Simulation summary

TaRhSn (F-43m) by r2SCAN → second-order elastic constant C11 273 GPa, second-order elastic constant C12 135 GPa, second-order elastic constant C44 81.8 GPa
Pd2Au3In2 (C2/m) by r2SCAN → second-order elastic constant C46 -2.1 GPa
Ti4AuInC2 (P-6m2) by r2SCAN → second-order elastic constant C11 287 GPa, second-order elastic constant C12 89.4 GPa, second-order elastic constant C13 83.4 GPa, second-order elastic constant C33 280 GPa, second-order elastic constant C44 61.3 GPa
Sr3ZnAl3 (C2/m) by r2SCAN → second-order elastic constant C46 4.6 GPa
HfCoNiSn (F-43m) by r2SCAN → second-order elastic constant C11 228 GPa, second-order elastic constant C12 126 GPa, second-order elastic constant C44 92.6 GPa
C9H11ClN4 (P-1) by r2SCAN+rVV10 → second-order elastic constant C44 3.8 GPa, second-order elastic constant C55 2.9 GPa, second-order elastic constant C66 3.8 GPa, second-order elastic constant C14 -0.5 GPa, second-order elastic constant C15 0.6 GPa, second-order elastic constant C16 1.2 GPa
Ni4ZnAl3 (P4/mmm) by r2SCAN → second-order elastic constant C11 213 GPa, second-order elastic constant C12 158 GPa, second-order elastic constant C13 155 GPa, second-order elastic constant C33 212 GPa, second-order elastic constant C44 131 GPa, second-order elastic constant C66 131 GPa
Mg3Si6P8 (P4332) by r2SCAN → second-order elastic constant C11 90.8 GPa, second-order elastic constant C12 39.2 GPa, second-order elastic constant C44 41.3 GPa